DFT results

Q: What does HSE06+BSE give for PtS₂O₈ [C2/m]?
A: The E_opt (first bright exciton) is 2.658 eV and the lowest photon energy hν with α ≥ 10 μm⁻¹ is 2.881 eV.

Task: estimate the HSE06+BSE result for RhC₆N₆H₃ [P3̄1m] (at the lattice parameters of CoC₆N₆H₃).
Answer: E_opt (first bright exciton) 6.182 eV and 589 nm refractive index with excitonic contributions included 1.825

Q: What does HSE06+BSE give for CsPdO6Br [P312] (on the lattice of CsPdO6I)?
A: The E_opt (first bright exciton) is 2.200 eV.

Task: estimate the G0W0+BSE result for PtSeSO₈ [Cm].
Answer: E_opt (first bright exciton) 4.312 eV and 589 nm refractive index with excitonic contributions included 1.881